Formula & Space group & System & Functional & Remark & Result & observed \\
\hline
Ti$_{2}$NiP$_{5}$ & Pnma & (001)-oriented surface, P-terminated, with P and Ti beneath & r2SCAN & - & surface energy 1.47 J m⁻² & - \\
Ca$_{2}$TiPd$_{3}$As$_{4}$ & P-4m2 & - & r2SCAN & - & N(E$_{F}$) 0.35 per eV per atom & - \\
ZnSiAs$_{2}$(110) [I-42d] grown on AlGaAs$_{2}$(100) [P-4m2] [zincblende (110)] & - & - & r2SCAN+rVV10 with dielectric-dependent hybrid r2SCAN band edges & not checked against measurements & valence band offset (ZnSiAs$_{2}$ relative to AlGaAs$_{2}$) 0.18 eV; conduction band offset (ZnSiAs$_{2}$ relative to AlGaAs$_{2}$) 0.10 eV & - \\
In$_{3}$PAsSb & Pm & uniaxial strain ∥ [100]: -1.2% & r2SCAN & - & average volume per atom 29.5 Å³/atom & - \\
La$_{4}$PrN$_{5}$ & Immm & - & r2SCAN & 4f levels left out & ΔE$_{hull}$ 10 meV/atom; density 6.89 g/cc & - \\
Sr$_{2}$Au$_{3}$In$_{2}$ & Cmcm & - & r2SCAN & - & worst-axis ρ$_{0λ}$ 31.5 ×10⁻¹⁶ Ω m² & - \\
digallium trisulfide (Ga$_{2}$S$_{3}$) & Imm2 & electrons as charge carriers & r2SCAN + SOC & - & peak relaxation-time-normalized power factor at 300 K with S at least 100 μV K⁻¹ in absolute value 2.2 ×10¹⁰ W/(m K² s); peak relaxation-time-normalized power factor at 600 K with S at least 100 μV K⁻¹ in absolute value 17 ×10¹⁰ W/(m K² s) & - \\
Rb$_{2}$NaNbS$_{4}$ & P-1 & - & HSE06 & - & theoretical E$_{g}$ 3.12 eV & - \\
Ba$_{3}$Sr$_{2}$Ca$_{4}$Mg$_{3}$Si$_{6}$O$_{24}$ & P3 & - & HSE06 & - & theoretical E$_{g}$ 6.80 eV & - \\
Hf2Ni3Si & P63/mmc & - & r2SCAN & metallic, and in good metals electrons carry most of the heat & Pugh ratio (K/G) 1.92; P-wave velocity V$_{P}$ 5.35 km s⁻¹; sound velocity v$_{T}$ (shear mode) 2.96 km s⁻¹; mean sound speed 3.30 km s⁻¹; Debye temperature 411 K; minimum lattice thermal conductivity κ$_{min}$ 1.1 W/m-K & - \\
Ag$_{3}$NSeO$_{3}$ & R3c & - & r2SCAN & - & V$_{zz}$ at the Ag nucleus -16.6 ×10²¹ V/m²; η$_{Q}$(Ag) 0.32; V$_{zz}$ at the N nucleus 8.68 ×10²¹ V/m²; η$_{Q}$(N) 0.00; modulus of the nitrogen nuclear quadrupole coupling e²Qq/h 4.29 MHz; frequency of the uppermost N NQR line 3.22 MHz & - \\
CsGdCdSe$_{3}$ & Cmcm & - & HSE06 & - & theoretical lowest direct bandgap 3.11 eV & band gap = 2.54 eV (single crystal, (001) face) \\
ferroelectric lithium metatantalate & R3c & $\mathrm{V_{Ta}}$, growth conditions giving the lowest defect formation energy & r2SCAN with HSE06 band edges & - & E$_{form}$ (E$_{F}$ at midgap) 4.70 eV & - \\
MoIr contact on AlN(10-10) & - & - & r2SCAN & - & energy per unit interface area 2.98 J m⁻² & - \\
ordered Sn$_{0.6}$Si$_{0.3}$Ge$_{0.1}$ & R3m & uniaxial strain ∥ [11-20]: -0.5% & MACE-MPA-0 (machine-learned potential) & without LO-TO splitting & ω$_{max}$(Γ) 301 1/cm & - \\
Sc2S3 & P-1 & Mg on Sc's site, site 2i at 0.33 0.75 0.75, in the growth that favours it most & r2SCAN with HSE06 band edges & - & E$_{form}$ at the VBM (q = +1) 1.81 eV; E$_{form}$ at the VBM (q = 0) 1.37 eV; E$_{form}$ at the VBM (q = -1) 1.39 eV & - \\
YAsS & Pnma & - & r2SCAN & - & Pugh ratio (K/G) 1.47; P-wave velocity V$_{P}$ 5.67 km s⁻¹; sound velocity v$_{T}$ (shear mode) 3.39 km s⁻¹; mean sound speed 3.75 km s⁻¹; Debye temperature 406 K; minimum lattice thermal conductivity κ$_{min}$ 0.92 W/m-K & - \\
ZrNi$_{2}$Sn & P6$_{3}$/mmc & (10-10)-oriented surface, film thickness 7.3 Å & HSE06 & doubtful: it includes the strain energy of another functional's geometry & surface energy 2.13 J m⁻² & - \\
BaGaPO & P3m1 & - & mBEEF & - & average volume per atom 21.9 Å³/atom & - \\
W(110) [Im-3m]/HfO$_{2}$(100) [P4$_{2}$/nmc] stack, coincidence cell 2 & - & - & r2SCAN+rVV10 & - & shortest distance across the interface 2.05 Å; interfacial dipole energy 2.09 eV & - \\
dipotassium dimolybdate (K$_{2}$Mo$_{2}$O$_{7}$) & C2/m & - & r2SCAN & - & average Bader charge of K 0.89 e; average Bader charge of Mo 2.71 e; average Bader charge of O -1.03 e & - \\
Mo2SSe2Te & Pm & -1% biaxial strain in the (001) plane & HISS & - & theoretical E$_{g}$ 1.45 eV & - \\
CsLi$_{2}$BiBr$_{6}$ & R-3 & (11-20)-oriented surface, film thickness 6.9 Å & r2SCAN & - & conduction band minimum below the vacuum level 3.56 eV & - \\
V$_{5}$S$_{4}$ & I4/m & uniaxial strain ∥ [001]: +1% & MS-B86bl & - & mean density of states in a window of roughly ±0.2 eV centred on E$_{F}$ 0.621 states/eV per atom & - \\
Ca$_{2}$MgNi$_{4}$Sb$_{3}$ & P-4m2 & - & r2SCAN & - & partial DOS of Ca 3d states at E$_{F}$ per eV and Ca atom 0.35; partial DOS of Ni 3d states at E$_{F}$ per eV and Ni atom 0.59; partial DOS of Sb 5s states at E$_{F}$ per eV and Sb atom 0.029; partial DOS of Sb 5p states at E$_{F}$ per eV and Sb atom 0.40 & - \\
BaBi$_{2}$O$_{4}$ & R-3m & - & MACE-MPA-0+D3(BJ) (machine-learned potential) & - & lowest ω$_{opt}$(Γ) (< 0 if imaginary) 42.70 1/cm & - \\
Ta$_{2}$Ru & P-3m1 & - & PET-MAD-S 1.6 (machine-learned potential) & - & lowest ω$_{opt}$(Γ) (< 0 if imaginary) 117.5 1/cm & - \\
Zr$_{6}$AuGa & Pm-3 & - & r2SCAN & - & per-atom electron population of the occupied Zr(4d) states 3.1; zirconium 4d band centre (filled states only, Fermi level at zero) -1.27 eV; per-atom electron population of the occupied Au(5d) states 9.4; gold 5d band centre (filled states only, Fermi level at zero) -5.06 eV; per-atom electron population of the occupied Ga(4s) states 1.2; gallium 4s band centre (filled states only, Fermi level at zero) -6.61 eV & - \\
NiPdZn$_{2}$As$_{2}$ & P-4m2 & uniaxial strain ∥ [100]: -0.75% & PBEsol & - & mean density of states in a window of roughly ±0.2 eV centred on E$_{F}$ 0.345 states/eV per atom; ΔE vs. the undeformed cell 0.027 meV/atom; σ (uniaxial, tension positive) -0.302 GPa & - \\
Ti$_{9}$O$_{2}$N$_{4}$ & P-3c1 & - & r2SCAN & - & theoretical E$_{g}$ 0.00 eV & - \\
FrIBr$_{2}$ & R-3m & - & r2SCAN+rVV10 & - & electron band mass 0.79 m_e & - \\
Ca$_{2}$MgPd$_{4}$Ga$_{3}$ & P-4m2 & - & r2SCAN & - & real permittivity ε′ at 633 nm -13; optical dielectric constant (imaginary part, 633 nm) 13 & - \\